Compound  Space group  System  Method  Remark  Result  expt.
Sc<sub>3</sub>Mg<sub>3</sub>Pd<sub>2</sub>Au  P-62m  -  r2SCAN meta-GGA  -  ε′(633 nm) -12; Im(ε) at 633 nm 14  -
ScZrB4  Immm  -  r2SCAN meta-GGA  metallic, and in good metals electrons carry most of the heat  bulk-to-shear modulus ratio 0.98; v<sub>l</sub> 10.3 km s⁻¹; transverse speed of sound 6.79 km s⁻¹; average sound velocity 7.44 km s⁻¹; Debye temperature T<sub>D</sub> 1022 K; κ<sub>L</sub>,min 2.8 W/(m K)  -
Fe<sub>5</sub>GaAl<sub>2</sub>  I4/mmm  -  r2SCAN meta-GGA  -  hyperbolic bandwidth 0.00 eV; avg. Im ε<sub>inter</sub> for λ from 800 to 2500 nm 32  -
V6Si5  Ibam  -  r2SCAN meta-GGA  without LO-TO splitting  ω<sub>max</sub>(Γ) 515 cm^-1  -
zinc blende magnesium selenide  -  +3% biaxial strain in the (110) plane, other dimensions held  r2SCAN meta-GGA  -  calculated minimum direct band gap 2.957 eV  unstrained MgSe (zinc blende, F-43m): band gap 4.05 eV (300 K)
Co<sub>2</sub>Ni<sub>3</sub>  R-3m  -  r2SCAN meta-GGA  -  400–700 nm absorption cross section per volume of a sphere in water in the small-particle limit 13 μm²/μm³; 700–1350 nm absorption cross section per volume of a sphere in water in the small-particle limit 3.4 μm²/μm³  -
CrTiVS<sub>4</sub>  Cm  -  r2SCAN meta-GGA  -  absolute value of eQV_zz/h at the titanium nucleus 29.3 MHz; highest pure quadrupole resonance frequency of titanium 6.26 MHz; principal component of the electric field gradient at the vanadium site -0.88 ×10²¹ V/m²; EFG asymmetry parameter η at the V site 0.14; absolute value of eQV_zz/h at the vanadium nucleus 1.11 MHz; highest pure quadrupole resonance frequency of vanadium 0.238 MHz  -
Hf<sub>2</sub>CrPt  P4/mmm  -  r²SCAN+rVV10  doubtful: it includes the strain energy of another functional's geometry  formation energy per atom -0.53 eV per atom  -
Ca4Cd  P-1  -  HSE06 hybrid DFT  -  N(E) within ~0.4 eV of E<sub>F</sub> 0.722 states/eV per atom  -
rutile hafnium(IV) oxide  -  -  r2SCAN meta-GGA  -  r2SCAN high-frequency relative permittivity 4.37  HfO2 (phase not stated): electronic permittivity 4 (from refractive index squared)
TiIr2In  I4/mmm  neutral N interstitial, 32-atom cell  BEEF-vdW  -  N(E) within ~0.4 eV of E<sub>F</sub> 0.365 states/eV per atom  -
Ta<sub>11</sub>W  Cmmm  +3% biaxial strain in the (001) plane  r2SCAN meta-GGA  -  a 4.799 Å; unit-cell parameter b 14.40 Å; unit cell dimension c 6.369 Å; density 16.40 g/cm³; mean nearest-neighbour distance 2.853 Å; distance from tungsten to the closest atom in its first coordination shell 2.830 Å  -
CH<sub>8</sub>GaN  C2/c  -  r²SCAN+rVV10  -  first-neighbor distance r(N–H) 1.02 Å; first-neighbor distance r(H–C) 1.09 Å; first-neighbor distance r(H–Ga) 1.56 Å  -
RbLuSe4  P4/nbm  -  r²SCAN+rVV10  -  calculated smallest valence-to-conduction band separation at the same k-point 1.55 eV  -
Mg<sub>2</sub>IrGa  P6<sub>3</sub>/mmc  -  r2SCAN meta-GGA  -  first-neighbor distance r(Ir–Ga) 2.50 Å; first-neighbor distance r(Mg–Ir) 2.84 Å  -
Sr<sub>2</sub>NiCu  P6<sub>3</sub>/mmc  -  HSE06 hybrid DFT  -  calculated band gap 0.00 eV  -